formula  theory  result
film of In(101) on B-terminated MoB$_{2}$(0001) (rhombohedral MoB$_{2}$ structure)  r2SCAN+rVV10  work of separation 1.57 J/m²; work of adhesion (at most twice the metal's surface energy) 1.03 J/m²; contact angle 0 degrees; spacing 2.38 Å
antifluorite Li$_{2}$O(111) covered by hexagonal CdSe(0001)A  r2SCAN+rVV10  work of separation 0.50 J/m²; shortest distance across 2.40 Å; interface dipole 1.76 eV